Within r²SCAN, Mg3CdS4 [P-43m] is found to have an energy separation between the two highest valence bands of 0.00 eV.
Within r2SCAN with HSE06 band edges, an oxygen-on-fluorine substitution (O$_\text{F}$) in orthorhombic Ba$_3$Al$_2$F$_{12}$ [Pnnm, orthorhombic] (site 4f at 0 0.5 0.37, in the growth that favours it most) is found to have a formation energy (charge +1, Fermi level at VBM) of 1.21 eV, a formation energy (charge 0, Fermi level at VBM) of 1.66 eV and a formation energy (charge -1, Fermi level at VBM) of 4.80 eV.
Within r2SCAN+U, the (013) surface of Ag2MgFeF7 [Imma] (ending in 2 F over 2 F and AgMg2Fe, from the bulk band edges) is found to have a surface ionization potential of 6.68 eV.
Within r2SCAN+rVV10, Mg6Zn4In3Te14 [P-3m1] is found to have an enthalpy of formation of -0.67 eV/atom.